Computed values

Calculations on Sr3As4 (space group Fdd2) with r2SCAN+rVV10 yield a largest acousto-optic figure of merit for longitudinal sound of 37.59 10⁻¹⁵ s³/kg, a largest Brillouin figure n⁷p²/ρv of 2191 10⁻⁹ m² s/kg, a change of the mean refractive index with pressure of 23.87 10⁻³ per GPa and a largest stress-optic coefficient of 24.12 per TPa.
Calculations on triclinic F$_{6}$InSnV (space group P1, No. 1) with r2SCAN+U+rVV10 shifted to the HSE06 gap yield a refractive index at 589 nm (at 47° from a) of 1.81, a refractive index at 589 nm (at 43° from a) of 1.85 and a refractive index at 589 nm (at 23° from c) of 1.90.
Calculations on tetragonal IrNi$_{2}$Sc$_{3}$ (space group P4/mmm, No. 123) with DFT-r2SCAN yield an interband ε2 (3 eV) of 10 and an interband ε2 (5 eV) of 13.
Calculations on monoclinic IrPd$_{2}$Te$_{6}$ (space group C2/m, No. 12) with r2SCAN+rVV10 yield a colour CIELAB (L*) of 76, a colour CIELAB (a*) of 1, a colour CIELAB (b*) of 3 and a colour CIELAB (C*) of 3.
Calculations on a film of cubic HfN (100) on cubic GaN (100) with r2SCAN+rVV10 (remark: this method failed a lab check: work of separation) yield a work of separation of 4.22 J/m².
Calculations on the (100) cubic NiO surface (space group Fm$\bar{3}$m, No. 225) with r2SCAN+rVV10 yield a surface ionization energy of 4.79 eV. Experiment gives NiO (Fm-3m) a surface ionisation energy of 5.4 eV.
With DFT-r2SCAN, we obtain for cubic Hf$_{4}$Ir$_{7}$Si$_{6}$ (space group Im$\bar{3}$m, No. 229) a reflectance (450 nm) of 50 %, a reflectance (550 nm) of 49 %, a reflectance (633 nm) of 46 % and a reflectance (650 nm) of 46 %.
With DFT-r2SCAN, we obtain for monoclinic Ga$_{3}$In$_{3}$P$_{4}$Sb$_{2}$ (space group Cm, No. 8) a formation energy of -0.30 eV/atom.
With DFT-r2SCAN, we obtain for cubic CaO$_{4}$Pt$_{3}$ (space group Pm$\bar{3}$n, No. 223) a wavelength (dip in reflectance) of 470 nm and a reflectance (dip in reflectance) of 28 %.
Calculations on rhombohedral CaO$_{6}$Rb$_{2}$Se$_{2}$ (space group R$\bar{3}$m, No. 166) with DFT-r2SCAN yield an energy above hull of 0.0 meV/atom, a cohesive energy of 4.15 eV/atom and a density of 3.98 g/cm³.
Calculations on In2Sb2TeSe5 (space group Pm) with PBEsol+D3 yield a mean electron effective mass of 0.25 m_e.
Calculations on trigonal Ge$_{5}$PbSn$_{6}$ (space group P3m1, No. 156) with DFT-r2SCAN yield a calculated band gap of 0.00 eV.
With DFT-r2SCAN, we obtain for the (100) monoclinic NiS$_{4}$V$_{2}$ surface (space group C2/m, No. 12) (terminated by a half layer of Ni over S) a tensile surface stress averaged over directions of -0.2 N/m.
Calculations on orthorhombic AsMg$_{2}$PSr (space group Cmmm, No. 65) (1/1 SL) with DFT-HSE06 yield a mean distance from As to its 4 nearest neighbours of 2.648 Å.
With DFT-r2SCAN, we obtain for monoclinic Ba$_{3}$N$_{6}$PuTh$_{2}$ (space group C2/m, No. 12) a mean Bader basin volume (Ba) of 24.7 Å³, a mean Bader basin volume (Th) of 19.6 Å³, a mean Bader basin volume (Pu) of 17.7 Å³ and a mean Bader basin volume (N) of 16.7 Å³.
With r2SCAN with HSE06 band edges, we obtain for a H$_{i}$ center in trigonal BaBiO$_{6}$Sb (space group P$\bar{3}$1c, No. 163) (remark: further charges may be stable) a unpaired electrons (charge +1) of 0.00 and a unpaired electrons (charge 0) of 1.
With r2SCAN+rVV10, we obtain for monoclinic C$_{8}$H$_{4}$BrN$_{2}$OTl (space group P2$_{1}$/c, No. 14) a mean electron effective mass of 4.90 m_e.
With DFT-r2SCAN, we obtain for the (100) tetragonal B$_{4}$Co$_{4}$La surface (space group P4$_{2}$/n, No. 86) (terminated by a half layer of La over Co) a tensile surface stress averaged over directions of 1.1 N/m.
With DFT-HSE06, we obtain for Heusler MnCo2Si (space group Fm-3m) (+1.5% biaxial strain in the (110) plane) a lowest optical phonon at the zone centre (negative if imaginary) of 260.8 cm⁻¹.
With r2SCAN+U, we obtain for cubic Ac$_{2}$O$_{7}$Pu$_{2}$ (space group Fd$\bar{3}$m, No. 227) a field gradient Vzz (Ac) of -29.1 ×10²¹ V/m² and a field gradient's asymmetry (Ac) of 0.24.
With r2SCAN+rVV10, we obtain for monoclinic P$_{2}$PdSn$_{4}$ (space group P2/m, No. 10) a states at Fermi level with spin-orbit coupling of 0.25 per eV per atom.
With r2SCAN+D3(BJ), we obtain for monoclinic ordered Sn$_{0.75}$Si$_{0.25}$SSe (space group P2/m, No. 10) a density of 4.836 g/cm³, a mean distance to the nearest neighbour of 2.521 Å, a lattice constant a of 6.159 Å, a lattice constant b of 3.660 Å, a lattice constant c of 12.62 Å and a β of the conventional cell of 90.64 °.
Calculations on triclinic ordered In$_{2.5}$Ga$_{0.5}$NPAs (space group P1, No. 1) with PET-MAD-S 1.6 (machine-learned potential) yield a formation energy of -0.19 eV/atom.
With DFT-HSE06, we obtain for Al on Ge's site in Zn2Ge2AsP3 (space group C2) a transition level above valence band (0/-1) of 0.02 eV and a transition level below conduction band (0/-1) of 1.77 eV.